| Formula | Symmetry | Case | Functional | Result |
|---|---|---|---|---|
| Pd(110)/Ba₂ZnAs₂(110) stack, coincidence cell 2 | - | - | r2SCAN+rVV10 | shortest interatomic distance across the interface 2.34 Å; interface dipole potential step ΔV 3.15 eV |
| Ag₂SiTe₃ | #9 | tellurium vacancy defect (Vac_Te), Wyckoff site 4a, x = 0.39, y = 0.42, z = 0.11 | r2SCAN+rVV10 with HSE06 band edges | unpaired-spin count for q = 0 0.00; unpaired-spin count for q = -1 1 |
| PtCrO4 | I41md | - | r²SCAN | R(450 nm) 26 %; R(550 nm) 27 %; R(633 nm) 24 %; R(650 nm) 23 % |
| BaLa2In2O7 | P42/mnm | - | r²SCAN | principal component of the electric field gradient at the barium site -12.8 ×10²¹ V/m²; asymmetry parameter η of the Ba EFG tensor 0.42; size of the Ba NMR quadrupolar coupling C_Q 73.0 MHz; maximum barium nuclear quadrupole resonance (NQR) frequency 37.6 MHz; principal component of the electric field gradient at the lanthanum site 9.12 ×10²¹ V/m²; asymmetry parameter η of the La EFG tensor 0.73 |